Simulation summary

1. antifluorite dimagnesium stannide (Mg2Sn) in Fm3̄m: PBEsol mean linear thermal expansion coefficient at 300 K 16.58 10⁻⁶/K, mean Grüneisen parameter at 300 K 1.435, heat capacity at constant pressure at 300 K 72.18 J/(mol K), entropy at 298.15 K 103.23 J/(mol K); vs experimental value: linear thermal expansion coefficient = 15 10⁻⁶/K (293 K), Grüneisen parameter = 1.27 (high-temperature value, thermal expansion), heat capacity = 72.5 J/(mol K) (300 K), standard entropy = 101.5 J/(mol K) (298 K)
2. breithauptite (nickel monoantimonide) (NiSb): PBEsol lowest optical phonon at the zone centre (negative if imaginary) 133.3 cm⁻¹, mean linear thermal expansion coefficient at 300 K 12.04 10⁻⁶/K, thermal expansion coefficient across the c axis at 300 K 11.73 10⁻⁶/K, thermal expansion coefficient along the c axis at 300 K 12.67 10⁻⁶/K, mean Grüneisen parameter at 300 K 1.962, heat capacity at constant pressure at 300 K 49.24 J/(mol K); vs experimental value: heat capacity = 49.7 J/(mol K) (B8, 298 K)
3. Na₇LiSe₄ in P4̄3m: PBEsol mean electronic relative permittivity 4.014, mean linear thermal expansion coefficient at 300 K 27.55 10⁻⁶/K, mean Grüneisen parameter at 300 K 1.371, heat capacity at constant pressure at 300 K 295.4 J/(mol K), entropy at 298.15 K 433.3 J/(mol K), long-wavelength refractive index (mean over directions) 2.003
4. hcp lutecium (Lu): PET-OMAD-S (machine-learned potential) lowest optical phonon at the zone centre (negative if imaginary) 65.84 cm⁻¹, mean linear thermal expansion coefficient at 300 K 9.969 10⁻⁶/K, thermal expansion coefficient across the c axis at 300 K 8.382 10⁻⁶/K, thermal expansion coefficient along the c axis at 300 K 13.14 10⁻⁶/K, mean Grüneisen parameter at 300 K 0.942, heat capacity at constant pressure at 300 K 24.80 J/(mol K); vs experimental value: linear thermal expansion coefficient = 9.9 10⁻⁶/K (hcp, 297 K, polycrystal average), linear thermal expansion coefficient = 4.8 10⁻⁶/K (A3 (hP2), single crystal, in the basal plane, 297 K), linear thermal expansion coefficient = 20 10⁻⁶/K (along c, 293 K), Grüneisen parameter = 1.15 (hcp), heat capacity = 6.46 cal/(mol K) (hcp)
5. Sc₂GaN₃ in I4/mmm: PET-OMAD-S (machine-learned potential) lowest optical phonon at the zone centre (negative if imaginary) 84.29 cm⁻¹, mean linear thermal expansion coefficient at 300 K 11.46 10⁻⁶/K, thermal expansion coefficient across the c axis at 300 K 14.21 10⁻⁶/K, thermal expansion coefficient along the c axis at 300 K 5.947 10⁻⁶/K, mean Grüneisen parameter at 300 K 2.329, heat capacity at constant pressure at 300 K 118.56 J/(mol K)
6. NaNi₂O₄ in P2/m: PBEsol+DMFT at 600 K magnetic ions' share of the states at the poorer edge of the gap by DMFT, taken as 0 if there is no gap or a wide band sets it 0.0 %, electronic heat capacity coefficient by DMFT 35.7 mJ/(mol K²)
7. CuAl in R-3m: PET-OMAD-S (machine-learned potential) lowest optical phonon at the zone centre (negative if imaginary) 76.69 cm⁻¹, mean linear thermal expansion coefficient at 300 K 16.32 10⁻⁶/K, mean Grüneisen parameter at 300 K 1.855, heat capacity at constant pressure at 300 K 47.22 J/(mol K), entropy at 298.15 K 60.60 J/(mol K); vs experimental value: CuAl (body-centred orthorhombic): linear thermal expansion coefficient = 11.9 10⁻⁶/K; CuAl (C2/m): heat capacity = 48.2 J/(mol K) (298 K)
8. BaCd₂Sb₂ in P3̄m1: PET-OMAD-S (machine-learned potential) lowest optical phonon at the zone centre (negative if imaginary) 37.90 cm⁻¹, mean linear thermal expansion coefficient at 300 K 9.073 10⁻⁶/K, mean Grüneisen parameter at 300 K 0.831, heat capacity at constant pressure at 300 K 123.30 J/(mol K), entropy at 298.15 K 248.40 J/(mol K)